According to PBEsol, Li2PdIn [F-43m, no. 216] has a volume of the conventional unit cell (16 atoms) of 250.6 Å³ and a volume per atom of 15.66 Å³.

According to r2SCAN+rVV10, PrSeBr [P21/c] has a volume of the conventional unit cell (Z = 4) of 373.6 Å³.

At the PBEsol level, Ag2PtH4 [I4/mmm, no. 139] shows a volume of the unit cell of 146.4 Å³, a number of atoms in the cell of 14 and a volume per atom of 10.46 Å³.

At the HSEsol level, AgBr2 [R-3m] shows a unit cell volume (hexagonal axes, Z = 6) of 635.9 Å³ and a volume per atom of 35.33 Å³.

According to PBEsol, NaNbSe2 [P63/mmc, no. 194] has a volume of the unit cell (8 atoms) of 159.4 Å³.

According to HSE06, RhPd3Zn4 [P4/mmm] has a unit cell volume of 111.2 Å³, a number of atoms in the cell of 8 and a volume per atom of 13.90 Å³.

According to PBE+U, NaCoW2O8 [P2/c] has a unit cell volume (24 atoms) of 293.3 Å³ and a volume per atom of 12.22 Å³.

According to PBEsol, Cs2Ag2TiTe4 [P42/mcm] has a unit-cell volume (18 atoms) of 615.9 Å³ and a volume per atom of 34.22 Å³.